Simulation summary

* zeta′-Au5Sn: DFT-PBE magnetic moment 0.00 μB/formula unit
* CsTiSSe [Pmm2]: DFT-PBEsol (remark: another spin order may be lower) magnetic moment 0.93 μB/formula unit